r2SCAN meta-GGA predicts that Sr3Mg2Cu2P4 [P-3m1] has a copper 3d occupation number per atom of 9.8, a DOS-weighted average of E − E_VBM over occupied Cu 3d states of -3.15 eV, a phosphorus 3p occupation number per atom of 4.8 and a DOS-weighted average of E − E_VBM over occupied P 3p states of -2.89 eV. r2SCAN meta-GGA gives Nb6Mo3Ru [P21/m, #11] a niobium 4d occupation number per atom of 4.2, a DOS-weighted average of E − E_F over occupied Nb 4d states of -2.17 eV, a molybdenum 4d occupation number per atom of 5.2, a DOS-weighted average of E − E_F over occupied Mo 4d states of -2.09 eV, a ruthenium 4d occupation number per atom of 7.2 and a DOS-weighted average of E − E_F over occupied Ru 4d states of -2.90 eV. r²SCAN+rVV10 predicts that FrGeAt3 [R3m] has a germanium 4s occupation number per atom of 1.9, a DOS-weighted average of E − E_VBM over occupied Ge 4s states of -7.55 eV, a germanium 4p occupation number per atom of 2.1, a DOS-weighted average of E − E_VBM over occupied Ge 4p states of -3.69 eV, an astatine 6p occupation number per atom of 5.3 and a DOS-weighted average of E − E_VBM over occupied At 6p states of -2.23 eV. r2SCAN meta-GGA gives BaNi5Sb2 [Immm] a barium 5p occupation number per atom of 6.0, a DOS-weighted average of E − E_F over occupied Ba 5p states of -13.06 eV, a nickel 3d occupation number per atom of 9.0, a DOS-weighted average of E − E_F over occupied Ni 3d states of -1.55 eV, an antimony 5s occupation number per atom of 1.7 and a DOS-weighted average of E − E_F over occupied Sb 5s states of -10.00 eV. r2SCAN meta-GGA gives RaGa2As2O7 [R32, #155] a gallium 4s occupation number per atom of 0.5, a DOS-weighted average of E − E_VBM over occupied Ga 4s states of -6.06 eV, a gallium 4p occupation number per atom of 0.8, a DOS-weighted average of E − E_VBM over occupied Ga 4p states of -3.58 eV, an arsenic 4s occupation number per atom of 1.3 and a DOS-weighted average of E − E_VBM over occupied As 4s states of -6.53 eV. r2SCAN meta-GGA gives Zn2In2Ga [P4/mbm] a gallium 4s occupation number per atom of 1.5, a DOS-weighted average of E − E_F over occupied Ga 4s states of -5.61 eV, a gallium 4p occupation number per atom of 2.3 and a DOS-weighted average of E − E_F over occupied Ga 4p states of -3.48 eV. r²SCAN+rVV10 gives monoclinic cesium tin trichloride a cesium 5p occupation number per atom of 6.0, a DOS-weighted average of E − E_VBM over occupied Cs 5p states of -6.95 eV, a tin 5s occupation number per atom of 1.8, a DOS-weighted average of E − E_VBM over occupied Sn 5s states of -4.45 eV, a tin 5p occupation number per atom of 1.5 and a chlorine 3p occupation number per atom of 5.5. r²SCAN+U predicts that Mo2(PO4)(P2O7) [C2, #5] has a molybdenum 4d occupation number per atom of 3.9, a DOS-weighted average of E − E_VBM over occupied Mo 4d states of -3.58 eV, a phosphorus 3p occupation number per atom of 1.1, a DOS-weighted average of E − E_VBM over occupied P 3p states of -6.90 eV, an oxygen 2p occupation number per atom of 5.0 and a DOS-weighted average of E − E_VBM over occupied O 2p states of -4.64 eV. r²SCAN+rVV10 gives KAgBiCl5 [C2/c] a potassium 3p occupation number per atom of 6.0, a DOS-weighted average of E − E_VBM over occupied K 3p states of -12.23 eV, a silver 4d occupation number per atom of 9.9, a DOS-weighted average of E − E_VBM over occupied Ag 4d states of -1.57 eV, a bismuth 6s occupation number per atom of 2.0 and a DOS-weighted average of E − E_VBM over occupied Bi 6s states of -9.39 eV. r2SCAN meta-GGA gives Sc4Rh2PtZn [R-3m, #166] a zinc 3d occupation number per atom of 9.9 and a DOS-weighted average of E − E_F over occupied Zn 3d states of -7.55 eV. r2SCAN meta-GGA gives La3Rh4Pb13 [Pm-3n, #223] a lanthanum 5d occupation number per atom of 2.1, a DOS-weighted average of E − E_F over occupied La 5d states of -2.58 eV, a lanthanum 4f occupation number per atom of 0.2, a DOS-weighted average of E − E_F over occupied La 4f states of -1.42 eV, a rhodium 4d occupation number per atom of 8.4 and a DOS-weighted average of E − E_F over occupied Rh 4d states of -2.48 eV. r2SCAN meta-GGA gives Sc3AgAl3Sn2 [P-62m, #189] a tin 5s occupation number per atom of 1.3, a DOS-weighted average of E − E_F over occupied Sn 5s states of -8.33 eV, a tin 5p occupation number per atom of 3.1 and a DOS-weighted average of E − E_F over occupied Sn 5p states of -3.23 eV. r2SCAN meta-GGA predicts that Sr2Si [P63/mmc] has a silicon 3p occupation number per atom of 4.3 and a DOS-weighted average of E − E_F over occupied Si 3p states of -1.53 eV. r2SCAN meta-GGA predicts that Y2ScSe3 [Immm, #71] has an yttrium 4d occupation number per atom of 2.2, a scandium 3d occupation number per atom of 1.9, a DOS-weighted average of E − E_F over occupied Sc 3d states of -3.02 eV, a selenium 4p occupation number per atom of 4.6 and a DOS-weighted average of E − E_F over occupied Se 4p states of -5.30 eV. r²SCAN+rVV10 gives RbLiPaS3 [Cmcm, #63] a rubidium 4p occupation number per atom of 6.0, a DOS-weighted average of E − E_VBM over occupied Rb 4p states of -11.80 eV, a protactinium 6d occupation number per atom of 2.4, a protactinium 5f occupation number per atom of 1.8, a DOS-weighted average of E − E_VBM over occupied Pa 5f states of -1.28 eV and a sulfur 3p occupation number per atom of 4.7. r²SCAN+rVV10 gives Rb4Ce3PuS8 [R-3m, #166] a rubidium 4p occupation number per atom of 6.0, a DOS-weighted average of E − E_VBM over occupied Rb 4p states of -11.87 eV, a cerium 5d occupation number per atom of 1.7, a cerium 4f occupation number per atom of 1.2, a DOS-weighted average of E − E_VBM over occupied Ce 4f states of -0.33 eV and a plutonium 6d occupation number per atom of 2.0. r²SCAN+rVV10 gives Ba2InO3I [P4/nmm] an oxygen 2p occupation number per atom of 5.2, a DOS-weighted average of E − E_VBM over occupied O 2p states of -1.42 eV, an iodine 5p occupation number per atom of 5.6 and a DOS-weighted average of E − E_VBM over occupied I 5p states of -1.08 eV. r2SCAN meta-GGA predicts that thorium oxysulfide [P4/nmm, #129] has a sulfur 3p occupation number per atom of 4.6 and a DOS-weighted average of E − E_VBM over occupied S 3p states of -1.83 eV. r2SCAN meta-GGA predicts that Mo2CuGa5 [Cmmm, #65] has a gallium 4p occupation number per atom of 2.1 and a DOS-weighted average of E − E_F over occupied Ga 4p states of -4.42 eV. r2SCAN meta-GGA gives LaZn2Ge2 [I4/mmm, #139] a germanium 4s occupation number per atom of 1.6, a DOS-weighted average of E − E_F over occupied Ge 4s states of -8.49 eV, a germanium 4p occupation number per atom of 3.2 and a DOS-weighted average of E − E_F over occupied Ge 4p states of -3.20 eV. r2SCAN meta-GGA gives Ra2AmNbO6 [Fm-3m, #225] an oxygen 2p occupation number per atom of 5.0 and a DOS-weighted average of E − E_VBM over occupied O 2p states of -4.09 eV. r²SCAN+rVV10 gives RbAgGa2Br8 [P-3, #147] a rubidium 4p occupation number per atom of 6.0, a DOS-weighted average of E − E_VBM over occupied Rb 4p states of -9.90 eV, a silver 4d occupation number per atom of 9.9, a DOS-weighted average of E − E_VBM over occupied Ag 4d states of -1.90 eV, a gallium 4s occupation number per atom of 1.0 and a DOS-weighted average of E − E_VBM over occupied Ga 4s states of -7.62 eV. r2SCAN meta-GGA gives Ti3Co2In3 [P-62m, #189] a titanium 3d occupation number per atom of 2.9, a DOS-weighted average of E − E_F over occupied Ti 3d states of -1.74 eV, a cobalt 3d occupation number per atom of 7.8, a DOS-weighted average of E − E_F over occupied Co 3d states of -2.14 eV, an indium 5s occupation number per atom of 1.1 and a DOS-weighted average of E − E_F over occupied In 5s states of -6.31 eV. r2SCAN meta-GGA predicts that D03 trimanganese silicide has a manganese 3d occupation number per atom of 5.9, a DOS-weighted average of E − E_F over occupied Mn 3d states of -2.58 eV, a silicon 3p occupation number per atom of 3.2 and a DOS-weighted average of E − E_F over occupied Si 3p states of -4.72 eV.